compound & symmetry & case & functional & remark & result \\
\hline
tetragonal RhZn4 & I4/m & - & r²SCAN & - & density of states at the Fermi level 0.31 per eV per atom \\
amorphous InGaZnO4 & - & Au on In's site & HSE06 & this method missed its lab check; a learned potential made the glass; only 2 of 6 sites gave a value & 1σ site-to-site variation in the vertical trap level above EV, charge state change 0 to +1 0.25 eV; 1σ site-to-site variation in the vertical trap level above EV, charge state change 0 to -1 0.02 eV \\
(10-11) rhombohedral Sr3GeN3 surface & R-3 & Sr termination above N, from the bulk band edges & r²SCAN & - & surface electron affinity 1.76 eV \\
rhombohedral SrBiO3 & R-3c & holes & r2SCAN with spin–orbit coupling & The undoped crystal's own electrons and holes change the coefficient by 10 μV/K or more up to 10²¹ per cm³ at 300 K, up to 10²¹ at 600 K and up to 10²¹ at 900 K, and the second set's often at heavier doping and lower temperature too. Those values hang on the overlap, and on giving electrons and holes the same relaxation time. r2SCAN can close a real gap. HSE06 gives these bands no gap & maximum power factor per unit relaxation time (PF/τ) at 300 K 0.55 ×10¹⁰ W/(m K² s); maximum power factor per unit relaxation time (PF/τ) at 600 K 1.0 ×10¹⁰ W/(m K² s); maximum power factor per unit relaxation time (PF/τ) at 900 K 0.77 ×10¹⁰ W/(m K² s) \\
tetragonal Zr2FeZn & P4/mmm & - & r²SCAN & - & resistivity–mean free path product along the worst axis 15.6 ×10⁻¹⁶ Ω m²; current spin polarization 27 % \\
MgSn2Zn3O6 & P4mm & - & rev-vdW-DF2 & - & effective mass of electrons 0.30 m_0 \\
rhombohedral LaPd2Cd & R-3m & - & SCAN+rVV10 & - & density of states within about 0.2 eV of the Fermi energy 0.479 states/eV per atom; Fermi velocity averaged over the Fermi surface 5.440 10⁵ m/s \\
NaIrCdH6 & F-43m & - & r²SCAN & - & modulus of rigidity 29.9 GPa; modulus of elasticity in tension 77.0 GPa; lateral contraction ratio ν 0.29; mass per unit volume 6.61 g/cm³; inverse volume compressibility 60.4 GPa; AU 0.00 \\
tetragonal YCo2Sb2 & I4/mmm & - & r2SCAN with spin–orbit coupling & - & spin magnetization 0.22 T \\
tetragonal CaBiO2At & I4mm & - & r²SCAN & - & electron density-of-states effective mass 0.37 m_0; effective density of states for electrons at T = 300 K 5.6e+18 cm⁻³; energy distance from the lowest conduction band to the next 3.09 eV; effective mass of a hole (m*h) 0.63 m_0; mh* (DOS) 4.1 m_0; 300 K effective density of valence-band states NV 2.1e+20 cm⁻³ \\
Mg2Si2AsP3 & C2 & Al on Mg's site, in the growth that favours it most & r2SCAN with HSE06 band edges & - & formation energy (charge +1, Fermi level at VBM) -0.74 eV; formation energy (charge 0, Fermi level at VBM) 1.15 eV \\
orthorhombic Mg2ZnCdPt2O8 & Imm2 & - & HSE06 & doubtful: it includes the strain energy of another functional's geometry & energy of mixing ΔE_mix (reference states: MgZnPtO4 and MgCdPtO4, both in space group Imma) 11.48 meV/atom \\